With r2SCAN+rVV10, we obtain for tetragonal BrGd₂IO₂ (P4mm) a cell volume (6 atoms) of 133.7 Å³.

With PW91, we obtain for rock-salt hafnium mononitride a cell volume of 93.47 Å³ and a number of atoms in the cell of 8.

With r2SCAN, we obtain for orthorhombic Ba₄I₄OSe (I222) a cell volume (Z = 2) of 846.4 Å³ and a volume per atom of 42.32 Å³.

With PBEsol, we obtain for tetragonal Au₂GeLaZn (P4/nmm) a cell volume (Z = 2) of 202.3 Å³.

Calculations on orthorhombic AlCu₆Ti (Pmm2) with r2SCAN-L yield a cell volume of 100.2 Å³ and a number of formula units Z of 1.

Calculations on rhombohedral N₅VZr₄ (R3̄m) with PET-OMat-S (machine-learned potential) yield a cell volume (hexagonal axes) of 345.0 Å³, a number of formula units Z of 3 and a volume per atom of 11.50 Å³.

With PET-OMAD-S (machine-learned potential), we obtain for cubic Rh₇Ru (Fm3̄m) a cell volume (32 atoms) of 430.6 Å³.

Calculations on trigonal Al₂Ga₃InN₆ (P3m1) with PBE yield a cell volume of 144.7 Å³, a number of atoms in the cell of 12 and a volume per atom of 12.06 Å³.

Calculations on orthorhombic AsBe₂Br (Pna2₁) with r2SCAN+rVV10 yield a cell volume (Z = 4) of 296.6 Å³.

Calculations on monoclinic cobalt tetrafluoride (CoF₄) (P2₁/c) with r2SCAN yield a cell volume (Z = 2) of 122.3 Å³.

Calculations on Mg8Pb3Ge (Pm-3m) with PET-OMAD-S (machine-learned potential) yield a cell volume (12 atoms) of 302.7 Å³.

Calculations on trigonal AgCl₆IrLi₂ (P3̄m1) with HSE06 yield a cell volume (Z = 1) of 298.8 Å³.